{"formula": "In₄AsP₃", "sg": "Amm2", "xc": "r²SCAN", "Frohlich mass (hole) [m_e]": 0.44, "Frohlich mass (electron) [m_e]": 0.062}
{"formula": "AgInSnS₄", "sg": "Imma", "xc": "r²SCAN", "Frohlich mass (hole) [m_e]": 0.98, "Frohlich mass (electron) [m_e]": 0.17}
{"formula": "zinc-blende ZnSe", "sg": "F4̄3m", "xc": "r²SCAN", "Frohlich mass (hole) [m_e]": 0.64, "Frohlich mass (electron) [m_e]": 0.13}
{"formula": "CaO2", "sg": "Pna21", "xc": "r²SCAN", "remark": "The zero-point shift is larger than 1.5 eV, far beyond any that we have tested, so it's doubtful", "Frohlich mass (hole) [m_e]": 7.5, "Frohlich mass (electron) [m_e]": 2.9}
{"formula": "alpha-SrSiO₃", "xc": "r²SCAN", "Frohlich mass (hole) [m_e]": 11, "Frohlich mass (electron) [m_e]": 0.47}